Calculated properties

Calculations on VHf7Si8 (space group Pmmm) with DFT (r2SCAN) yield a unit cell volume (16 atoms) of 270.7 Å³ and a volume per atom of 16.92 Å³.
Calculations on Ga2PAs (space group P3m1) with DFT (LDA) yield a volume of the conventional unit cell of 249.4 Å³ and a number of atoms in the cell of 12.
With DFT (r2SCAN), we obtain for Ga2ZnGeN4 (space group I-4) a conventional cell volume (16 atoms) of 181.3 Å³.
With r²SCAN+rVV10, we obtain for C9H19O5P (space group P-1) a cell volume of 512.7 Å³ and a number of formula units Z of 2.
With DFT (r2SCAN), we obtain for YbZn2P2 (space group P-3m1) a volume of the unit cell of 92.19 Å³, a number of atoms in the cell of 5 and a volume per atom of 18.44 Å³.
With DFT (r2SCAN), we obtain for LiEu2MgH6 (space group P4/mmm) a volume of the conventional unit cell (Z = 1) of 112.1 Å³ and a volume per atom of 11.21 Å³.
With MACE-MPA-0 (machine-learned potential), we obtain for VNi5P (space group P4/mmm) a unit cell volume of 81.32 Å³ and a number of formula units Z of 1.
Calculations on KGaOS (space group Pmm2) with DFT (PBEsol) yield a unit cell volume of 80.89 Å³, a number of atoms in the cell of 4 and a volume per atom of 20.22 Å³.
Calculations on NiPd2O2(SeO4) (space group C2/c) with r²SCAN+U yield a volume of the unit cell (40 atoms) of 454.0 Å³.
Calculations on tetragonal TlInSe2 (space group I4/mcm) with PET-OMAD-S (machine-learned potential) yield a unit cell volume of 434.2 Å³, a number of atoms in the cell of 16 and a volume per atom of 27.13 Å³.
With DFT (r2SCAN), we obtain for Pt5Si2 (space group C2/c) a volume of the unit cell of 423.1 Å³ and a number of formula units Z of 4.
With DFT (r2SCAN), we obtain for Sr2TiIrO6 (space group C2/m) a unit cell volume of 241.2 Å³, a number of atoms in the cell of 20 and a volume per atom of 12.06 Å³.
Calculations on FeGe (space group Pm-3m) with DFT (r2SCAN) yield a volume of the unit cell (2 atoms) of 23.36 Å³.
With DFT (PBEsol), we obtain for Li2AuGa (space group F-43m) a volume of the conventional unit cell (Z = 4) of 231.2 Å³.
Calculations on MnO (space group P6_3mc) with MACE-MPA-0 (machine-learned potential) (remark: not the ground state) yield a unit-cell volume (Z = 4) of 115.0 Å³.
Calculations on Mn(SO4)(OH) (space group C2/c) with r²SCAN+U yield a unit cell volume of 353.0 Å³, a number of atoms in the cell of 32 and a volume per atom of 11.03 Å³.